Simulation summary

crystal  space group  functional  result
orthorhombic ZnHgS2  Pmc2_1, #26  HSE06  conventional cell volume 182.1 Å³; number of atoms in the cell 8; volume per atom 22.76 Å³
tausonite (TiSrO3)  -  PBEsol  conventional cell volume (5 atoms) 58.74 Å³
monoclinic Ag5BrCl5  C2/m, #12  r2SCAN  conventional cell volume (22 atoms) 500.5 Å³
MoNiIr  Imm2  r2SCAN  conventional cell volume (6 atoms) 80.52 Å³
Ag5In4  I4/mmm  PBEsol  conventional cell volume 349.3 Å³; number of atoms in the cell 18; volume per atom 19.40 Å³
rhombohedral RuCo3Si4  R3, #146  PBE  conventional cell volume (hexagonal axes) 277.6 Å³; number of formula units Z 3; volume per atom 11.57 Å³
SrSc2Si2  P4mm  PBE  conventional cell volume 159.0 Å³; number of formula units Z 1; volume per atom 31.81 Å³
monoclinic TaInF6  P2/c, #13  r2SCAN  conventional cell volume (16 atoms) 271.8 Å³; volume per atom 16.99 Å³
bcc In  -  MACE-MPA-0 (machine-learned potential)  conventional cell volume (2 atoms) 55.00 Å³
rock-salt PbTe  -  MACE-MPA-0 (machine-learned potential)  conventional cell volume 283.0 Å³; number of atoms in the cell 8
Al2AsP  Imm2  PBEsol  conventional cell volume (8 atoms) 136.5 Å³; volume per atom 17.06 Å³
Yb3AuIn3Ge2  P-62m  r2SCAN  conventional cell volume (Z = 1) 205.2 Å³; volume per atom 22.80 Å³
hexagonal IrLi  P-6m2, #187  vdW-DF-cx  conventional cell volume (Z = 1) 26.51 Å³
rhombohedral Sn2ZnCaO6  R3, #146  rigid-ion Morse (force field)  conventional cell volume (hexagonal axes) 368.0 Å³; number of atoms in the cell 30; volume per atom 12.27 Å³
cubic GaTi6Si  Pm-3, #200  r2SCAN  conventional cell volume 126.6 Å³; number of formula units Z 1
orthorhombic RuZrB4  Cmmm, #65  r2SCAN  conventional cell volume 228.2 Å³; number of formula units Z 4